Mg4Pd7Ga6 (Im-3m) by r²SCAN -> Vzz(Mg) 2.04 ×10²¹ V/m², quadrupole asymmetry parameter for magnesium 0.00, size of the Mg NMR quadrupolar coupling CQ 9.81 MHz, highest Mg NQR frequency 2.94 MHz, Vzz(Ga) -2.87 ×10²¹ V/m², quadrupole asymmetry parameter for gallium 0.00